Computed values

* TiCoIrAl (Pmmm, orthorhombic): PBEsol+SOC D(E) averaged from about 0.2 eV below to about 0.2 eV above E$_F$ 0.575 states/eV per atom, highest spin magnetic moment among all atomic sites 0.806 μB, largest single-atom μ$_{orb}$ (magnitude) 0.012 μB
* Y$_3$Ir (Pnma, orthorhombic): r2SCAN unscreened plasma energy of the conduction electrons 1.77 eV, smallest eigenvalue of the unscreened plasma frequency tensor 1.68 eV, lowest plasmon energy ħω_pl 12.85 eV, plasmonic figure of merit −ε′/ε″ at 633 nm 0.11, solar absorptance α$_s$ (opaque) 46 %, fraction of daylight transmitted by a 10-nm-thick film 32 %
* Y$_2$Si$_2$O$_7$(111)–In(101) interface: r²SCAN+rVV10 (remark: this method failed a lab check: a work of adhesion's change between two substrates) work of interfacial separation per unit area 0.510 J m⁻², work of adhesion (limited to the metal's work of cohesion) 0.505 J m⁻², Young–Dupré contact angle 91.3 degrees
* Cr$_2$AlB$_2$ (P4/mbm, tetragonal): r²SCAN + SOC orbital magnetic moment of chromium with spins along the a axis -0.001 μB
* Ca$_2$LaBi$_5$ (I4/mmm, tetragonal): r²SCAN+rVV10 L* 77, a* 5, colour coordinate b* 2, C* (CIELAB color) 5
* Ca$_2$RuO$_4$ (Pbca, orthorhombic), T = 600 K: r2SCAN median phonon MFP for thermal transport 14 nm, median phonon group velocity (heat-carrying modes) 3.3 km/s, median phonon lifetime (heat-carrying modes) 3.6 ps
* NbWSeS$_3$ (Pm, monoclinic): r²SCAN+rVV10 density of states at the Fermi level with spin-orbit coupling 0.38 per eV per atom
* TiWGeSi$_3$ (C2, monoclinic): MS2 computed band gap 0.0 eV
* I4/mmm In(001) on P-6m2 NbN(10-10): r²SCAN+rVV10 interface separation energy 1.21 J m⁻², shortest film–substrate distance 2.34 Å, contact potential across the interface -1.56 eV
* Ag3BiTe4 (Pmn21): r²SCAN+rVV10 N(E$_F$) 0.65 per eV per atom
* Na$_2$LiCoF$_6$ (I4/m, tetragonal): r²SCAN+U number of electrons in occupied 3d states per Co atom 7.0, band center ε_3d − E$_{VBM}$ of occupied Co states -1.81 eV, number of electrons in occupied 2p states per F atom 5.7, band center ε_2p − E$_{VBM}$ of occupied F states -2.72 eV
* InAsSe (C2/m, monoclinic): r²SCAN+rVV10 ρ 5.52 g/cm^3, energy above the convex hull of competing phases 102 meV atom⁻¹, cohesive energy of the solid 3.16 eV/atom